compound  symmetry  system  theory  result
Cu6Zn3Si  P2_1/m  -  r²SCAN  states at the Fermi level 0.26 per eV per atom
Pd7In  I4/mmm  -  r²SCAN  nearest neighbours (Pd–Pd) 2.78 Å; nearest neighbours (Pd–In) 2.79 Å
UTeSe  Pnma  -  r2SCAN+rVV10  energy above hull 0.0 meV/atom; cohesive energy 5.04 eV/atom; density 9.36 g/cm³; formation energy with spin-orbit coupling -1.298 eV/atom
Co2WSiGe  Cmcm  -  r²SCAN  mean distance from Ge to its 5 nearest neighbours 2.274 Å
BaCaGa4O8  Imm2  Ga on Ca's site  r2SCAN with HSE06 band edges  zero phonon line (hole capture at charge -1) 3.85 eV; relaxation energy (hole capture at charge -1) 1.07 eV; mean phonon energy (hole capture at charge -1) 49 meV; lower bound on the Huang Rhys factor (hole capture at charge -1) 22.0; emission peak if radiative (hole capture at charge -1) 2.78 eV
InGaTe2  R3m  temperature: 600, bands: hse06, carriers: electrons, doping: 19  AMSET without the carriers' screening of phonons (r2SCAN's bands fitted to HSE06's, with spin-orbit coupling)  Seebeck coefficient with 10¹⁹ electrons per cm³ at 600 K by AMSET -309 μV/K; peak power factor with electrons at 600 K by AMSET 23.9 μW/(cm K²); peak power factor with electrons at 600 K by AMSET along the best axis 25.0 μW/(cm K²); ratio of the best axis's peak power factor with electrons at 600 K by AMSET to the worst axis's at that doping 1.1; peak figure of merit with electrons at 600 K for an assumed lattice 0.88
Zr5Sn4  P63/mcm  -  r²SCAN  highest mode slope 3.5 cm-1/GPa; highest mode Gruneisen parameter 1.53; least Gruneisen parameter of modes from 50 cm-1 0.7; bulk modulus 111 GPa
KNaSi2O5  P2_1/c  temp. 600 K  r²SCAN  median free path (heat carriers) 1.4 nm; median speed (heat carriers) 2.7 km/s; median lifetime (heat carriers) 0.79 ps